{"formula": "Li5AmO6", "sg": "No. 12", "xc": "HSE06", "computed band gap [eV]": 1.9}
{"formula": "Rb3Ta(O2)4", "sg": "No. 121", "xc": "r2SCAN", "remark": "signs depend on the cell's orientation", "electronic contribution to the electro-optic coefficient r63 [pm/V]": 0.38, "electronic contribution to the electro-optic coefficient r41 [pm/V]": 0.37}
{"formula": "NaMo2O2(PO4)(P2O7)", "sg": "No. 14", "xc": "r2SCAN+U", "conduction-band density-of-states effective mass [mₑ]": 5.1, "electron effective density of states (Nc) at 300 K [per cm³]": 2.9e+20, "CB1–CB2 separation within the CBM spin channel [eV]": 0.00, "absolute energy difference between the majority- and minority-spin conduction band edges [eV]": 0.12, "hole mass [mₑ]": 3.5, "mh* (DOS) [mₑ]": 3.2}
{"formula": "K2Pu2SnS6", "sg": "No. 12", "xc": "r2SCAN+rVV10 shifted to the HSE06 gap", "computed optical absorption onset relative to Eg [eV]": 0.38, "direct-transition absorption onset at α = 10 × 10⁴ cm⁻¹ [eV]": 1.58, "direct absorption coefficient at 589 nm [per μm]": 22, "η_max of an ideal 0.5 μm thick solar cell (direct transitions only) [%]": 21.6}
{"formula": "La2Ni4AlSi", "sg": "No. 164", "xc": "r2SCAN", "average La Bader charge [e]": 1.43, "average Ni Bader charge [e]": -1.01, "average Al Bader charge [e]": 1.48, "average Si Bader charge [e]": -0.30}
{"formula": "SrZnSn(PO4)2", "sg": "P-1", "case": "self-trapped electron", "xc": "r2SCAN", "polaron self-trapping energy [eV]": 1.11, "level position below the CBM [eV]": 2.59, "structural distortion energy ΔE_dist [eV]": 1.48}
{"formula": "NiFe2SiO6", "sg": "No. 14", "xc": "HSE06", "remark": "the magnetic order is undecided", "largest local moment [μB]": 3.86, "volume magnetization μ0M [T]": 0.21, "min(E_non-FM) − EFM [meV per magnetic atom]": -168}
{"formula": "LaRuO4F", "sg": "No. 12", "xc": "r2SCAN shifted to the HSE06 gap", "n (E ∥ b, λ = 589 nm)": 1.92, "refractive index at 589 nm for light polarized at 8° to a": 2.09, "refractive index n for 589 nm light polarised almost normal to the a–b plane": 2.14}
{"formula": "Ba2CuO3(001)", "sg": "No. 71", "xc": "r2SCAN", "surface energy [J m⁻²]": 0.5}
{"formula": "HfPdAs", "sg": "No. 189", "xc": "r2SCAN", "electrical resistivity at 300 K [μΩ cm]": 130}
{"formula": "BiNbNiSe3", "sg": "No. 11", "xc": "r2SCAN", "absolute value of the nuclear quadrupole coupling constant of nickel [MHz]": 8.75, "frequency of the uppermost Ni NQR line [MHz]": 4.81, "principal EFG component Vzz at the Nb site [×10²¹ V/m²]": -5.99, "EFG asymmetry (Nb)": 0.09, "absolute value of the nuclear quadrupole coupling constant of niobium [MHz]": 46.4, "frequency of the uppermost Nb NQR line [MHz]": 7.72}
{"formula": "LiMnTeO6", "sg": "P312", "xc": "r2SCAN", "manganese 3d occupation number per atom": 4.8, "EF-referenced center of mass of the occupied Mn 3d partial DOS [eV]": -3.36, "tellurium 5s occupation number per atom": 0.7, "EF-referenced center of mass of the occupied Te 5s partial DOS [eV]": -9.30, "tellurium 5p occupation number per atom": 1.2, "EF-referenced center of mass of the occupied Te 5p partial DOS [eV]": -5.42}